Calculated properties

[PBE+U] scandium chromium oxide (Sc2CrO5) in Cmc21: cell volume = 402.2 Å³, number of atoms in the cell = 32, volume per atom = 12.57 Å³
[MACE-MPA-0 (machine-learned potential)] VAl2 in P6/mmm: unit cell volume = 43.75 Å³, number of atoms in the cell = 3
[rVV10] C22H10Cl4N2 in P-1: cell volume V (38 atoms) = 457.8 Å³
[PBEsol] barium strontium zinc oxide (BaSr2Zn3O6) in C2: volume of the conventional unit cell = 371.1 Å³, number of atoms in the cell = 24, volume per atom = 15.46 Å³